Calculated properties

| Crystal | Symmetry | Functional | Result |
|---|---|---|---|
| RhTeS | P21/c | r2SCAN | DOS(EF) (with SOC) 0.67 per eV per atom |
| FePt₂Cu | R3̄m | r2SCAN | DOS(EF) (with SOC) 0.58 per eV per atom; cohesive energy with SOC 4.89 eV per atom |
| Bi₂ZnO₆ | P4₂/mnm | r2SCAN | DOS(EF) (with SOC) 0.04 per eV per atom |
| BaZnSnSb₂ | Cmc2₁ | r2SCAN+rVV10 | DOS(EF) (with SOC) 0.08 per eV per atom |
| Ti₆AgSn | P6̄m2 | r2SCAN | DOS(EF) (with SOC) 0.59 per eV per atom |
| Ca2Pd5SnGe2 | P4/mbm | r2SCAN | DOS(EF) (with SOC) 0.41 per eV per atom |
| NbBi | Pmma | r2SCAN+rVV10 | DOS(EF) (with SOC) 0.59 per eV per atom |
| Pd9Ga2Te | P4/mmm | r2SCAN | DOS(EF) (with SOC) 0.65 per eV per atom |
| Ba₁₂PdPt₅ | C2/m | r2SCAN+rVV10 | DOS(EF) (with SOC) 0.48 per eV per atom |
| MnPd₇Sb₂ | I4/mmm | r2SCAN | DOS(EF) (with SOC) 0.31 per eV per atom |
| La₃Ni₂Rh₆Pt | R3̄m | r2SCAN | DOS(EF) (with SOC) 0.62 per eV per atom; cohesive energy with SOC 5.40 eV per atom |
| TaCoRh | P6₃/mmc | r2SCAN | DOS(EF) (with SOC) 0.50 per eV per atom; cohesive energy with SOC 6.14 eV per atom |
| Hf₂CP | P6₃/mmc | r2SCAN | DOS(EF) (with SOC) 0.38 per eV per atom; cohesive energy with SOC 7.00 eV per atom |
| MnRhPtCu | Pmmm | r2SCAN | DOS(EF) (with SOC) 0.69 per eV per atom; cohesive energy with SOC 4.71 eV per atom |
| MnRhPtZn | F4̄3m | r2SCAN | DOS(EF) (with SOC) 0.37 per eV per atom; cohesive energy with SOC 4.35 eV per atom |
| CuTa₄Se₈ | P6₃/mmc | r2SCAN | DOS(EF) (with SOC) 0.38 per eV per atom |
| LaMgAu₂Zn | I4̄m2 | r2SCAN | DOS(EF) (with SOC) 0.58 per eV per atom |
| ScPtGa | P6̄2m | r2SCAN | DOS(EF) (with SOC) 0.59 per eV per atom |
| Sr3Pt7Si2 | R-3m | r2SCAN | DOS(EF) (with SOC) 0.35 per eV per atom |
| Ta₂AuC | P6₃/mmc | r2SCAN | DOS(EF) (with SOC) 0.49 per eV per atom |
| LiBa₂NpS₆ | C2/m | r2SCAN+rVV10 | DOS(EF) (with SOC) 0.47 per eV per atom |
| SrPtZnSi₂ | I4̄m2 | r2SCAN | DOS(EF) (with SOC) 0.30 per eV per atom |
| CuNiTe₄ | C2/m | r2SCAN | DOS(EF) (with SOC) 0.46 per eV per atom |
| Ca₄PtAg | P4/mmm | r2SCAN | DOS(EF) (with SOC) 0.44 per eV per atom |